Crystal	Symmetry	System	Method	Remark	Result
AsTa3Te3	P63/m, #176	-	r2SCAN meta-GGA	-	energy of formation -0.5 eV/atom
As4Pd3Sr2Ti	P-4m2, #115	-	r2SCAN meta-GGA	-	electrons per atom (filled shells, Ti 3d) 2.9; band centre from the Fermi level (filled shells, Ti 3d) -1.94 eV; electrons per atom (filled shells, Pd 4d) 9.3; band centre from the Fermi level (filled shells, Pd 4d) -3.46 eV; electrons per atom (filled shells, As 4s) 1.7; band centre from the Fermi level (filled shells, As 4s) -11.46 eV
alpha-quartz silicon dioxide	-	defect pair of a substitutional B impurity at the Si site and a Cu interstitial	HSE06 hybrid DFT	the host may rearrange around B_Si–Cu_i(-2); the host may rearrange around Cu_i(-1)	binding energy (positive if they attract) (Fermi level at the conduction band's bottom) 0.03 eV
FeTa2O6	C2/m	-	HSE06 hybrid DFT	-	computed band gap 3.5 eV
K2S2SeV	P-1, #2	-	r2SCAN+rVV10	-	electron density of states mass 2.4 m_e; effective density of conduction states at 300 K 9.6e+19 per cm³; distance to the next conduction band 0.47 eV; hole mass 4.4 m_e; hole density of states mass 8.4 m_e; effective density of valence states at 300 K 6.1e+20 per cm³
C12H8N2O6S	Pmn21, #31	-	r2SCAN+rVV10	-	electron mass (along c) 2.3 m_e; electron mass (along b) 3.8 m_e
amorphous C80H20 (ρ = 2.796 g/cm³)	-	-	r2SCAN+rVV10	a learned potential made the glass; the glass is under strong stress	pressure 16.6 GPa
AgAlO3SZn2	Cm, #8	-	r2SCAN meta-GGA	-	mean distance from S to its 4 nearest neighbours 2.343 Å; mean distance from O to its 4 nearest neighbours 2.041 Å